Computed values

Calculations on Co replacing Re in ReSTe (I4̄m2) (1 out of 8) with PBEsol+DMFT yield a largest long-lived d-shell local moment in the paramagnetic state of 0.261 μ_B and a maximum equal-time d-shell moment of 1.366 μ_B.

With PBEsol+DMFT, we obtain for CoPtPd₂ (Pmmm) a largest long-lived d-shell local moment in the paramagnetic state of 1.823 μ_B and a maximum equal-time d-shell moment of 1.982 μ_B.